compound; symmetry; theory; volume-normalized absorption cross section of a small nanosphere in water (400–700 nm) [μm²/μm³]; volume-normalized absorption cross section of a small nanosphere in water (700–1350 nm) [μm²/μm³]
Ba2CaAg3Sb4; P-4m2; r2SCAN+rVV10; 12; 11